| crystal | symmetry | case | theory | remark | result |
|---|---|---|---|---|---|
| monoclinic Ca₄GeN₄ | P2₁/c, No. 14 | lithium substitutional on calcium (Li_Ca), site multiplicity 4, Wyckoff letter e, coordinates 0.42 0.24 0.46 | r²SCAN with HSE06 band edges | - | zero-phonon line for electron capture in charge state 0 1.78 eV; reorganisation energy λ for electron capture by a centre of charge 0 0.59 eV; mean phonon energy ħω for electron capture at q = 0 49 meV; lower limit of the Huang-Rhys parameter for electron capture at q = 0 12.2; classical NMP barrier (e⁻ capture, initial charge state 0) 0.59 eV; peak photon energy emitted if electron capture by the 0 charge state is radiative 1.19 eV |
| tetragonal hafnium silicate (HfSiO₄) | I4₁/amd, No. 141 | vacancy on the oxygen sublattice (V_O) | r²SCAN with HSE06 band edges | further charges may be stable | zero-phonon line for electron capture in charge state +1 4.18 eV; reorganisation energy λ for electron capture by a centre of charge +1 1.41 eV; mean phonon energy ħω for electron capture at q = +1 69 meV; lower limit of the Huang-Rhys parameter for electron capture at q = +1 20.4; classical NMP barrier (e⁻ capture, initial charge state +1) 1.35 eV; peak photon energy emitted if electron capture by the +1 charge state is radiative 2.77 eV |
| rhombohedral Cu₄SnP₁₀ | R3m, No. 160 | oxygen substitutional on phosphorus (O_P), at (0.16, 0.84, 0.83) on the 9b Wyckoff position | r²SCAN with HSE06 band edges | further charges may be stable | no-phonon line energy for hole trapping by the defect in charge state -1 0.86 eV; Franck–Condon relaxation energy on hole trapping by the -1 charge state 0.22 eV; mean energy of the phonons coupled to hole capture by a centre of charge -1 25 meV; Huang–Rhys factor (lower bound) for hole capture in the -1 charge state 8.6; classical activation barrier to radiationless hole capture at a centre of charge -1 0.47 eV; free-to-bound emission peak (radiative hole capture, initial q = -1) 0.64 eV |
| monoclinic Zn₃Te₂Se | Cc, No. 9 | tellurium-on-zinc antisite defect (Te_Zn), Wyckoff site 4a, x = 0.03, y = 0.42, z = 0.02 | r²SCAN+rVV10 with HSE06 band edges | - | no-phonon line energy for hole trapping by the defect in charge state -1 1.32 eV; Franck–Condon relaxation energy on hole trapping by the -1 charge state 0.46 eV; mean energy of the phonons coupled to hole capture by a centre of charge -1 12 meV; classical activation barrier to radiationless hole capture at a centre of charge -1 0.41 eV; free-to-bound emission peak (radiative hole capture, initial q = -1) 0.87 eV; photoluminescence linewidth at room temperature for recombination of a valence-band hole with the defect in charge state -1 0.37 eV |